First-principles data

| Crystal | Symmetry | Theory | Remark | Result |
|---|---|---|---|---|
| Ge2Sn3S7Se3 | P3m1 | HSE06+D3(BJ) | - | unit cell volume (15 atoms) 320.6 Å³ |
| CdHgZn2S4 | Cm | PET-MAD-S 1.6 (machine-learned potential) | - | cell volume 360.2 Å³; number of formula units Z 2 |
| Zr₃VS₈ | R3̄m, #166 | r2SCAN+rVV10 | - | unit-cell volume (hexagonal axes, Z = 3) 800.3 Å³; volume per atom 22.23 Å³ |
| Sc₄Ni₅Ga₃ | Pm, #6 | DFT-PBE | - | unit cell volume (12 atoms) 186.0 Å³ |
| delafossite AgLuO₂ | - | DFT (r2SCAN) | - | volume of the unit cell (hexagonal axes) 188.8 Å³; number of atoms in the cell 12 |
| AlNbF8 | Amm2 | rev-vdW-DF2 | doubtful: two programs disagree under rev-vdW-DF2 | cell volume V (20 atoms) 271.2 Å³ |
| BaZnGe2Se6 | P1 | HSEsol | - | unit-cell volume (10 atoms) 261.5 Å³; volume per atom 26.15 Å³ |
| RbSbO₂ | C2/c, #15 | DFT (r2SCAN) | - | unit-cell volume (16 atoms) 337.4 Å³ |
| Ru₅Ir | P6̄m2, #187 | SevenNet-0 (machine-learned potential) | - | unit cell volume 84.81 Å³; number of formula units Z 1 |
| Ca3Ni2Sn3 | Cmcm | DFT (r2SCAN) | - | conventional cell volume (32 atoms) 744.0 Å³ |
| MgCd₃Ge₈ | R3̄m, #166 | hybrid DFT (HSE06) | - | conventional cell volume (hexagonal axes) 803.5 Å³; number of formula units Z 3 |
| Rb₃NbSeTe₃ | R3m, #160 | hybrid DFT (HSE06) | - | unit cell volume (hexagonal axes, 24 atoms) 1028 Å³ |
| Ti₃WAl₂Si₆ | Cm, #8 | DFT (r2SCAN) | - | unit cell volume (24 atoms) 343.0 Å³; volume per atom 14.29 Å³ |
| CdAlCl₅ | Immm, #71 | DFT-PBEsol | - | volume of the unit cell (Z = 2) 341.4 Å³ |
| CaPd2Al2 | I4/mmm | DFT (r2SCAN) | - | unit cell volume (Z = 2) 191.9 Å³ |
| Cu₄Au₄Al₃ | I4/mmm, #139 | DFT (r2SCAN) | - | unit cell volume 316.6 Å³; number of formula units Z 2 |
| Na₄Sb₃Br₃ | Cm, #8 | MACE-MPA-0 (machine-learned potential) | - | unit cell volume 712.0 Å³; number of formula units Z 2; volume per atom 35.60 Å³ |
| Zn2GaPN4 | I-4 | hybrid DFT (HSE06) | - | cell volume V (16 atoms) 170.0 Å³ |
| Ag3Zn | R-3m | DFT (LDA) | - | volume of the unit cell (hexagonal axes) 185.6 Å³; number of formula units Z 3 |
| SrCa5O6 | C2/m | DFT-PBEsol | - | conventional cell volume 338.2 Å³; number of atoms in the cell 24 |
| Po₃Se₄ | R3̄m, #166 | r2SCAN+rVV10 | - | cell volume V (hexagonal axes, 21 atoms) 581.9 Å³ |
| Ba₂PbB₆O₁₂ | R3̄, #148 | DFT (r2SCAN) | - | volume of the unit cell (hexagonal axes, 63 atoms) 844.8 Å³ |
| LaAsS | Pnma, #62 | r2SCAN+rVV10 | - | volume of the unit cell (12 atoms) 284.8 Å³; volume per atom 23.73 Å³ |
| PdNi₇ | P6̄m2, #187 | DFT (r2SCAN) | - | cell volume V 89.60 Å³; number of formula units Z 1 |